Computed values

At the r2SCAN meta-GGA level, HfMnSi (P4/nmm) shows a unit cell volume (6 atoms) of 92.64 Å³ and a volume per atom of 15.44 Å³.
According to r2SCAN meta-GGA, beta-CsBiS2 (P21/c) has a unit cell volume of 554.6 Å³ and a number of atoms in the cell of 16.
At the r2SCAN+rVV10 level, Fr2NaDyBr6 (Fm-3m) shows a unit cell volume of 1424 Å³, a number of formula units Z of 4 and a volume per atom of 35.60 Å³.
According to r2SCAN+rVV10, BaMg4Si2 (Cmmm) has a unit cell volume of 329.1 Å³, a number of formula units Z of 2 and a volume per atom of 23.51 Å³.